Simulation summary

SnAg3Ba (I4mm) was studied in r²SCAN, where its unit cell volume equals 261.3 Å³, its number of formula units Z equals 2 and its volume per atom equals 26.13 Å³.
Within HSE06, AlInN2 (Pna2_1) is found to have a unit cell volume of 202.2 Å³, a number of formula units Z of 4 and a volume per atom of 12.64 Å³.